First-principles data

Crystal; Symmetry; Functional; Result
TaNb₃N₄O₄; No. 1; PET-OMat-S (machine-learned potential); "conventional cell volume 132.7 Å³; number of atoms in the cell 12"
ScB₅P₆; No. 189; GFN1-xTB (tight binding); cell volume V (Z = 1) 185.0 Å³